DFT results

[GGA-PBE] CsCl-type thallium monoiodide (Pm3̄m): volume of the unit cell (2 atoms) = 78.33 Å³
[r2SCAN meta-GGA] MgRu₄Si₃ (P4/mmm): cell volume = 101.6 Å³, number of atoms in the cell = 8
[r2SCAN meta-GGA] Na3InO3 (P-1): cell volume V = 211.3 Å³, number of formula units Z = 2
[MEAM (force field)] Mn₇Ni (Pmmm): volume of the unit cell (Z = 1) = 98.56 Å³
[r2SCAN meta-GGA] Sr₂Au₂Al (C2/c): cell volume = 528.0 Å³, number of formula units Z = 4, volume per atom = 26.40 Å³
[PET-OMat-S (machine-learned potential)] TiTaCN (R3m): unit cell volume (hexagonal axes, Z = 3) = 126.5 Å³
[r²SCAN+rVV10] BaMo2As2 (R-3): unit cell volume (hexagonal axes) = 1188 Å³, number of atoms in the cell = 45
[r²SCAN+U] Sr₂MnFeO₆ (R3̄m): volume of the unit cell (hexagonal axes, Z = 12) = 1386 Å³
[PET-OMat-S (machine-learned potential)] TaNb₃P₄ (C2/m): cell volume V = 264.5 Å³, number of formula units Z = 2
[r²SCAN+rVV10] NaInTe₂ (R3̄m): cell volume (hexagonal axes) = 356.9 Å³, number of formula units Z = 3
[SCAN+rVV10] GaAlSb₂ (R3m): unit cell volume (hexagonal axes) = 692.4 Å³, number of formula units Z = 6, volume per atom = 28.85 Å³
[r2SCAN meta-GGA] LaSnO (P4/nmm): volume of the unit cell (6 atoms) = 146.7 Å³, volume per atom = 24.45 Å³
[PET-OMat-S+D3(BJ) (machine-learned potential)] Mg₃ZnSi₄N₈ (C2): conventional cell volume (32 atoms) = 335.3 Å³
[r2SCAN meta-GGA] TaW₃ (Fm3̄m): unit cell volume (16 atoms) = 261.8 Å³
[rSCAN] ScAgSn (F-43m): unit cell volume (12 atoms) = 272.0 Å³
[r2SCAN meta-GGA] Pb₂BeO₃ (R32): volume of the unit cell (hexagonal axes) = 367.6 Å³, number of atoms in the cell = 18